First-principles data

Within r²SCAN+U, ZnMnO2 (No. 122) is found to have a magnetization M of 0.00 μB/atom.

MnN2Se2 (No. 164) was studied in r²SCAN+rVV10+SOC, where its magnetization M equals 0.60 μB/atom.

K2P2S6 (Immm) was studied in r²SCAN, where its magnetization M equals 0.00 μB/atom.

Within r²SCAN+rVV10, MnNi2Bi (No. 225) is found to have a magnetization M of 1.12 μB/atom.

Within r²SCAN+rVV10, zinc-blende MnTe is found to have a magnetization M of 0.00 μB/atom.

Within r²SCAN, Tl2VF6 (No. 139) (remark: the magnetic order is undecided) is found to have a magnetization M of 0.11 μB/atom.

Within r²SCAN+U, MgNiSiO4 (No. 74) is found to have a magnetization M of 0.00 μB/atom.

Within r²SCAN+U, Na2UPuBr8 (No. 10) is found to have a magnetization M of 0.67 μB/atom.

Sr2TiVN4 (P4mm) was studied in r²SCAN, where its magnetization M equals 0.00 μB/atom.

CuRu3O12 (No. 161) was studied in r²SCAN, where its magnetization M equals 0.06 μB/atom.

Sn2NiF6 (No. 64) was studied in r²SCAN, where its magnetization M equals 0.22 μB/atom.

YRhSn (No. 189) was studied in r²SCAN, where its magnetization M equals 0.00 μB/atom.

Within r²SCAN+U, Rb2NaNpO4 (No. 10) is found to have a magnetization M of 0.25 μB/atom.

PtGa2Te4 (No. 164) was studied in HSE06+D3, where its magnetization M equals 0.00 μB/atom.

C32H32ClN4O4Ru2 (No. 82) was studied in r²SCAN+rVV10, where its magnetization M equals 0.00 μB/atom.

Zn4Sb2O9 (P-3c1) was studied in r²SCAN, where its magnetization M equals 0.00 μB/atom.